compound  symmetry  functional  remark  B/G  longitudinal acoustic velocity [km/s]  S-wave velocity VS [km/s]  Debye-averaged speed of sound [km/s]  Debye temp. [K]  minimum phonon thermal conductivity [W/m-K]
LaZrGe3  P63/mmc  r2SCAN meta-GGA  metallic, and in good metals electrons carry most of the heat  1.56  5.11  3.00  3.33  352  0.78
ScRh2In  P4/mmm  r2SCAN meta-GGA  metallic, and in good metals electrons carry most of the heat  2.27  5.28  2.78  3.11  365  0.94
ZrIr5  Cmmm  r2SCAN meta-GGA  metallic, and in good metals electrons carry most of the heat  1.76  5.31  3.02  3.36  404  1.0
CuZnO(AsO4)  Pnnm  r2SCAN meta-GGA  -  2.20  5.19  2.76  3.09  388  1.1
MnIr3  Pmmn  r2SCAN meta-GGA  metallic, and in good metals electrons carry most of the heat  2.13  4.91  2.64  2.95  365  0.98
MgFeVMo3O14  P21  r²SCAN+U  -  2.15  5.13  2.75  3.07  373  0.98
chalcopyrite AgAlSe2  -  r2SCAN meta-GGA  -  3.35  4.09  1.89  2.13  218  0.52
Ho4O4(BO3)Cl  P21/c  r2SCAN meta-GGA  -  2.37  5.07  2.64  2.95  367  1.0
CaB2O(OH)6·2H2O  P-1  r²SCAN+rVV10  -  1.83  6.45  3.62  4.03  607  1.9
Ba5OS4  I4  r²SCAN+rVV10  -  1.75  4.20  2.39  2.66  253  0.51
CaSc5In3  P63/mcm  r2SCAN meta-GGA  metallic, and in good metals electrons carry most of the heat  1.49  5.03  3.00  3.32  342  0.74
Nb3Sb2S6  P63/mcm  r2SCAN meta-GGA  metallic, and in good metals electrons carry most of the heat  2.51  4.77  2.43  2.72  289  0.68
HfZrZn3  Cmcm  r2SCAN meta-GGA  metallic, and in good metals electrons carry most of the heat  1.64  4.92  2.85  3.17  363  0.88
MnV4O12  P1  r²SCAN+U  -  2.03  6.03  3.29  3.67  494  1.4
RuPSe  P21/c  r2SCAN meta-GGA  -  1.45  6.65  3.99  4.41  517  1.3
TiRhCuGa  F-43m  r2SCAN meta-GGA  metallic, and in good metals electrons carry most of the heat  4.24  5.27  2.23  2.52  313  0.94